Computed values

Free carriers (electrons) in CuTe₂Br (P2₁/c) was studied in HSE06 + spin-orbit coupling, where its 900 K Seebeck coefficient when doped to 1e+18 carriers per cubic centimeter equals -671 μV/K, its 900 K Seebeck coefficient when doped to 1e+19 carriers per cubic centimeter equals -489 μV/K, its 900 K Seebeck coefficient when doped to 1e+20 carriers per cubic centimeter equals -295 μV/K and its 900 K Seebeck coefficient when doped to 1e+21 carriers per cubic centimeter equals -114 μV/K.

Within r2SCAN + spin-orbit coupling, free carriers (electrons) in RhTaO₄ (I4₁md) (remark: The undoped crystal's own electrons and holes change the coefficient by 10 μV/K or more up to 10¹⁸ per cm³ at 900 K, and the second set's often at heavier doping and lower temperature too. Those values hang on the gap, and on giving electrons and holes the same relaxation time. r2SCAN usually makes a gap too narrow. HSE06 gives these bands a gap of 2.72 eV) is found to have a 900 K Seebeck coefficient when doped to 1e+18 carriers per cubic centimeter of -688 μV/K, a 900 K Seebeck coefficient when doped to 1e+19 carriers per cubic centimeter of -591 μV/K, a 900 K Seebeck coefficient when doped to 1e+20 carriers per cubic centimeter of -394 μV/K and a 900 K Seebeck coefficient when doped to 1e+21 carriers per cubic centimeter of -201 μV/K.

Within HSE06 + spin-orbit coupling, free carriers (electrons) in tantalum tetrachloride (TaCl₄) (C2/m) is found to have a 900 K Seebeck coefficient when doped to 1e+18 carriers per cubic centimeter of -739 μV/K, a 900 K Seebeck coefficient when doped to 1e+19 carriers per cubic centimeter of -540 μV/K, a 900 K Seebeck coefficient when doped to 1e+20 carriers per cubic centimeter of -342 μV/K and a 900 K Seebeck coefficient when doped to 1e+21 carriers per cubic centimeter of -144 μV/K.

Free carriers (electrons) in Bi2Te3-type indium(III) telluride was studied in r2SCAN + spin-orbit coupling (remark: The undoped crystal's own electrons and holes change the coefficient by 10 μV/K or more up to 10²¹ per cm³ at 300 K, up to 10²¹ at 600 K and up to 10²¹ at 900 K, and the second set's often at heavier doping and lower temperature too. Those values, of which some even have their sign reversed, hang on the overlap, and on giving electrons and holes the same relaxation time. r2SCAN can close a real gap. HSE06 gives these bands no gap), where its 900 K Seebeck coefficient when doped to 1e+18 carriers per cubic centimeter equals 2 μV/K, its 900 K Seebeck coefficient when doped to 1e+19 carriers per cubic centimeter equals 2 μV/K, its 900 K Seebeck coefficient when doped to 1e+20 carriers per cubic centimeter equals 1 μV/K and its 900 K Seebeck coefficient when doped to 1e+21 carriers per cubic centimeter equals -12 μV/K.

Holes in the valence band of barium digermanate (BaGe₂O₅) (Cmce) was studied in r2SCAN + spin-orbit coupling, where its 900 K Seebeck coefficient when doped to 1e+18 carriers per cubic centimeter equals 781 μV/K, its 900 K Seebeck coefficient when doped to 1e+19 carriers per cubic centimeter equals 582 μV/K, its 900 K Seebeck coefficient when doped to 1e+20 carriers per cubic centimeter equals 384 μV/K and its 900 K Seebeck coefficient when doped to 1e+21 carriers per cubic centimeter equals 191 μV/K.

Holes in the valence band of YAg₃Te₃ (R3̄) was studied in r2SCAN + spin-orbit coupling, where its 900 K Seebeck coefficient when doped to 1e+18 carriers per cubic centimeter equals 580 μV/K, its 900 K Seebeck coefficient when doped to 1e+19 carriers per cubic centimeter equals 390 μV/K, its 900 K Seebeck coefficient when doped to 1e+20 carriers per cubic centimeter equals 223 μV/K and its 900 K Seebeck coefficient when doped to 1e+21 carriers per cubic centimeter equals 85 μV/K.

Within HSE06 + spin-orbit coupling, free carriers (electrons) in triclinic dicalcium phosphate (P1) is found to have a 900 K Seebeck coefficient when doped to 1e+18 carriers per cubic centimeter of -552 μV/K, a 900 K Seebeck coefficient when doped to 1e+19 carriers per cubic centimeter of -355 μV/K and a 900 K Seebeck coefficient when doped to 1e+20 carriers per cubic centimeter of -170 μV/K.

Within r2SCAN + spin-orbit coupling, holes in CdSnSbP (Cc) (remark: The undoped crystal's own electrons and holes change the coefficient by 10 μV/K or more up to 10¹⁸ per cm³ at 600 K and up to 10¹⁹ at 900 K, and the second set's often at heavier doping and lower temperature too. Those values, of which some even have their sign reversed, hang on the gap, and on giving electrons and holes the same relaxation time. r2SCAN usually makes a gap too narrow. HSE06 gives these bands a gap of 0.56 eV) is found to have a 900 K Seebeck coefficient when doped to 1e+18 carriers per cubic centimeter of -78 μV/K, a 900 K Seebeck coefficient when doped to 1e+19 carriers per cubic centimeter of 272 μV/K, a 900 K Seebeck coefficient when doped to 1e+20 carriers per cubic centimeter of 232 μV/K and a 900 K Seebeck coefficient when doped to 1e+21 carriers per cubic centimeter of 103 μV/K.

Within r2SCAN + spin-orbit coupling, free carriers (electrons) in calcium peroxide (CaO₂) (Pna2₁) is found to have a 900 K Seebeck coefficient when doped to 1e+18 carriers per cubic centimeter of -866 μV/K, a 900 K Seebeck coefficient when doped to 1e+19 carriers per cubic centimeter of -668 μV/K, a 900 K Seebeck coefficient when doped to 1e+20 carriers per cubic centimeter of -469 μV/K and a 900 K Seebeck coefficient when doped to 1e+21 carriers per cubic centimeter of -271 μV/K.

Electrons in K2Cu2GeS4 (P2/c) was studied in HSE06 + spin-orbit coupling, where its 900 K Seebeck coefficient when doped to 1e+18 carriers per cubic centimeter equals -569 μV/K, its 900 K Seebeck coefficient when doped to 1e+19 carriers per cubic centimeter equals -373 μV/K, its 900 K Seebeck coefficient when doped to 1e+20 carriers per cubic centimeter equals -199 μV/K and its 900 K Seebeck coefficient when doped to 1e+21 carriers per cubic centimeter equals -90 μV/K.

Holes in the valence band of InTeSe₃ (P2₁/m) was studied in r2SCAN + spin-orbit coupling (remark: The undoped crystal's own electrons and holes change the coefficient by 10 μV/K or more up to 10²¹ per cm³ at 300 K, up to 10²¹ at 600 K and up to 10²¹ at 900 K, and the second set's often at heavier doping and lower temperature too. Those values hang on the overlap, and on giving electrons and holes the same relaxation time. r2SCAN can close a real gap. HSE06 gives these bands no gap), where its 900 K Seebeck coefficient when doped to 1e+18 carriers per cubic centimeter equals 18 μV/K, its 900 K Seebeck coefficient when doped to 1e+19 carriers per cubic centimeter equals 19 μV/K, its 900 K Seebeck coefficient when doped to 1e+20 carriers per cubic centimeter equals 22 μV/K and its 900 K Seebeck coefficient when doped to 1e+21 carriers per cubic centimeter equals 41 μV/K.

Within HSE06 + spin-orbit coupling, holes in the valence band of matlockite-type strontium fluorobromide is found to have a 900 K Seebeck coefficient when doped to 1e+18 carriers per cubic centimeter of 813 μV/K, a 900 K Seebeck coefficient when doped to 1e+19 carriers per cubic centimeter of 615 μV/K, a 900 K Seebeck coefficient when doped to 1e+20 carriers per cubic centimeter of 418 μV/K and a 900 K Seebeck coefficient when doped to 1e+21 carriers per cubic centimeter of 232 μV/K.